{"compound": "2H-AlP", "method": "CHGNet 0.3.0 (machine-learned potential)", "cell volume [Å³]": 83.61, "number of atoms in the cell": 4}
{"compound": "CTe2", "space_group": "P-3m1", "method": "rVV10", "cell volume [Å³]": 66.66, "number of atoms in the cell": 3, "volume per atom [Å³]": 22.22}
{"compound": "Nb1 Ta2 Te6", "space_group": "C2/m, #12", "method": "r²SCAN+rVV10", "cell volume (18 atoms) [Å³]": 481.7}
{"compound": "Bi1 F6 K2 Rb1", "space_group": "R3, #146", "method": "LDA", "cell volume (hexagonal axes, 30 atoms) [Å³]": 581.4, "volume per atom [Å³]": 19.38}
{"compound": "Ag3 Cr2 F12", "space_group": "C2/m, #12", "method": "r²SCAN+U", "cell volume [Å³]": 688.8, "number of formula units Z": 2}
{"compound": "rock-salt VC", "method": "PBEsol", "cell volume (Z = 4) [Å³]": 70.40}
{"compound": "Cu1 Rh1 Si2 Zr1", "space_group": "I4̄m2, #119", "method": "PBEsol", "cell volume (10 atoms) [Å³]": 145.0, "volume per atom [Å³]": 14.50}
{"compound": "Au2AgGa", "space_group": "P4/mmm", "method": "LDA", "cell volume [Å³]": 65.91, "number of formula units Z": 1}
{"compound": "calciotantite (CaTa₄O₁₁)", "method": "r²SCANh", "cell volume (32 atoms) [Å³]": 409.3}
{"compound": "Au2 Ba1 Ge2", "space_group": "P4/nmm, #129", "method": "r²SCAN", "cell volume [Å³]": 227.5, "number of atoms in the cell": 10}
{"compound": "Ag2 Al1 Au2", "space_group": "I4/mmm, #139", "method": "HSE06", "cell volume (Z = 2) [Å³]": 170.2}
{"compound": "SrCuVF6", "space_group": "P-31c", "method": "PBE+U", "cell volume (18 atoms) [Å³]": 277.2}
{"compound": "CoCrO4", "space_group": "Cmcm", "method": "r²SCAN+rVV10", "cell volume [Å³]": 272.9, "number of atoms in the cell": 24, "volume per atom [Å³]": 11.37}
{"compound": "O8 Si1 Sn6", "space_group": "P6₃mc, #186", "method": "PBEsol", "cell volume (30 atoms) [Å³]": 538.4, "volume per atom [Å³]": 17.95}
{"compound": "Os2MnSi", "space_group": "Fm-3m", "method": "PBE", "cell volume (16 atoms) [Å³]": 209.6}
{"compound": "Co1 Ir7", "space_group": "Fm3̄m, #225", "method": "mBEEF", "cell volume (32 atoms) [Å³]": 428.2}
{"compound": "H1 In1 S1", "space_group": "P1̄, #2", "method": "rev-vdW-DF2", "cell volume (Z = 2) [Å³]": 136.6}
{"compound": "Na", "space_group": "Im3̄m, #229", "method": "MS2", "cell volume [Å³]": 76.75, "number of atoms in the cell": 2}
{"compound": "TlMnSnCl5", "space_group": "C2/c", "method": "r²SCAN+U+rVV10", "cell volume [Å³]": 966.7, "number of formula units Z": 4}
{"compound": "Ga6 S1 Se3 Te2", "space_group": "Cm, #8", "method": "PET-OMAD-S+D3(BJ) (machine-learned potential)", "cell volume (Z = 2) [Å³]": 573.0}
{"compound": "Ga1 Rh2 Sc4 Zn1", "space_group": "R3̄m, #166", "method": "r²SCAN", "cell volume (hexagonal axes, 24 atoms) [Å³]": 421.2, "volume per atom [Å³]": 17.55}
{"compound": "MgZr2Rh", "space_group": "P4mm", "method": "PET-OMAD-S (machine-learned potential)", "cell volume (4 atoms) [Å³]": 76.52, "volume per atom [Å³]": 19.13}
{"compound": "Au3 Ca2 Si1", "space_group": "R3̄m, #166", "method": "HSE06", "cell volume (hexagonal axes, 18 atoms) [Å³]": 365.3}
{"compound": "CaLaNi2", "space_group": "Amm2", "method": "r²SCAN", "cell volume [Å³]": 178.6, "number of atoms in the cell": 8, "volume per atom [Å³]": 22.32}